{"formula": "Al4Y4O11", "sg": "#1", "xc": "r²SCAN", "remark": "signs depend on the cell's orientation", "linear electrooptic coefficient r33 (ionic term) [pm/V]": 1.52, "linear electrooptic coefficient r23 (ionic term) [pm/V]": -0.72, "linear electrooptic coefficient r11 (ionic term) [pm/V]": 0.75, "linear electrooptic coefficient r61 (ionic term) [pm/V]": -0.32, "linear electrooptic coefficient r13 (ionic term) [pm/V]": -0.87, "linear electrooptic coefficient r51 (ionic term) [pm/V]": 0.77}
{"formula": "TaP2Se6", "sg": "#146", "xc": "r2SCAN+rVV10", "electric field gradient (EFG) Vzz at tantalum nuclei [×10²¹ V/m²]": -0.78, "asymmetry parameter of the electric field gradient at Ta": 0.00, "Ta NQCC (absolute value) [MHz]": 59.7, "highest pure quadrupole resonance frequency of tantalum [MHz]": 12.8}
{"formula": "TlBiBr4", "sg": "C2/c", "xc": "r2SCAN+rVV10 shifted to the HSE06 gap", "refractive index at 589 nm at 7° to the c axis": 2.26, "589 nm index of refraction with vibration direction approximately normal to (100)": 2.30, "RI at 589 nm (along b)": 2.38}
{"formula": "K2HgSnSe4", "sg": "I-42m", "case": "neutral Se vacancy, 32-atom cell, from the pure elements", "xc": "SCAN+rVV10", "remark": "doubtful: it includes the strain energy of another functional's geometry", "formation energy [eV]": 1.38}
{"formula": "scheelite-type ScVO4", "sg": "I41/a", "case": "+1.5% biaxial strain in the (001) plane, other dimensions held", "xc": "PBEsol+U", "E(ε) − E(0) [meV per atom]": 5.653, "mean biaxial stress (tension positive) [GPa]": 6.080}
{"formula": "MgSrBaAsP", "sg": "#36", "xc": "r2SCAN+rVV10", "electric field gradient (EFG) Vzz at barium nuclei [×10²¹ V/m²]": 11.6, "asymmetry parameter of the electric field gradient at Ba": 0.43, "Ba NQCC (absolute value) [MHz]": 66.0, "highest pure quadrupole resonance frequency of barium [MHz]": 34.0, "electric field gradient (EFG) Vzz at strontium nuclei [×10²¹ V/m²]": 6.39, "asymmetry parameter of the electric field gradient at Sr": 0.32}
{"formula": "SrV2O9P2", "sg": "#62", "xc": "r2SCAN+U", "vibrational free energy at 50 K [meV per atom]": 87, "vibrational free energy at 100 K [meV per atom]": 85, "vibrational free energy at 200 K [meV per atom]": 77, "vibrational free energy at 298 K [meV per atom]": 63, "vibrational free energy at 600 K [meV per atom]": -14, "vibrational free energy at 1000 K [meV per atom]": -167}
{"formula": "MgBe4O5", "sg": "R3m", "xc": "r²SCAN", "ρ [g cm⁻³]": 3.08, "E_coh per atom [eV per atom]": 5.94}